Task: estimate the LDA result for CdCl2 (Pnnm).
Answer: volume of the conventional unit cell 140.8 Å³ and number of atoms in the cell 6

Task: estimate the HSE06 result for Sr3SSe2 (Immm).
Answer: volume of the conventional unit cell (12 atoms) 356.5 Å³ and volume per atom 29.71 Å³